DFT results

CoB2 (P63/mmc)
functional: r²SCAN
atomic volume: 7.6 Å³/atom

monoclinic Fr3NpF7 (Cm)
functional: HSE06
theoretical E_g^dir: 4.26 eV

monoclinic C14H8Cl4K2O5 (C2/c)
functional: r²SCAN+rVV10
distance to the convex hull: 253 meV atom⁻¹
cohesive energy: 5.03 eV per atom
calculated density: 1.90 g/cm3

I-42d AgGaTe2(110) covered by P6_3/mmc AgAlO2(10-10)
functional: r²SCAN+rVV10
separation work: 0.55 J m⁻²
minimum interfacial distance: 1.87 angstrom
potential step due to the interface dipole: -0.46 eV

cubic NiSnGe (F-43m)
functional: r²SCAN
modulus of rigidity: 33.2 GPa
Young's modulus of elasticity: 90.3 GPa
ν: 0.36
calculated density: 7.82 g/cm3
B: 106 GPa
universal anisotropy index (5G_V/G_R + K_V/K_R − 6): 0.15

monoclinic GaNbO4 (C2/m), valence-band holes
functional: HSE06+SOC
thermopower at 600 K for a doping level of 1e+18 cm⁻³: 806 μV K⁻¹
thermopower at 600 K for a doping level of 1e+19 cm⁻³: 608 μV K⁻¹
thermopower at 600 K for a doping level of 1e+20 cm⁻³: 410 μV K⁻¹
thermopower at 600 K for a doping level of 1e+21 cm⁻³: 213 μV K⁻¹

monoclinic ordered ZnSiSb0.5As1.5 (C2)
functional: r²SCAN+rVV10
modulus of rigidity: 44 GPa
Young's modulus of elasticity: 111 GPa

tetragonal CoGa2S4 (I-42m), 300 K
functional: r²SCAN
phonon thermal conductivity: 18 W m-1 K-1
k_L (no isotope scattering): 18 W m-1 K-1
lattice thermal conductivity of a polycrystal with 100 nm grains: 7.9 W m-1 K-1
lattice thermal diffusivity (D_lat): 10 mm²/s
C_V per unit volume: 1.79 MJ/(m³ K)
C_v-weighted anharmonic phonon linewidth as % of frequency: 0.61